1. beta-N$_4$Si$_3$, hydrogen–phosphorus defect pair (H$_{\mathrm{i}}$–P$_{\mathrm{Si}}$): HSE06 (remark: some electrons of P_Si–H_i(-4) may be the host's own; P_Si–H_i(-4) may not be converged; shallow levels aren't counted) minimum stable charge -4 e
2. zincblende AsB, carbon–arsenic defect pair (C$_{\mathrm{As}}$–As$_{\mathrm{B}}$): HSE06 (remark: As_B–C_As can rearrange into a lower defect; shallow levels aren't counted) minimum stable charge -1 e